formula  symmetry  functional  mean interband ε2 from 800 to 2500 nm
HoRhGe2  Immm  r²SCAN  26